Simulation summary

C$_{16}$H$_4$F$_{10}$N$_4$ [P$\bar{1}$], under an applied pressure of 4 GPa
functional: r2SCAN+D3(BJ)
maximum first-shell H–neighbour separation r$_{max}$: 1.082 Å
volume change: -14.05 %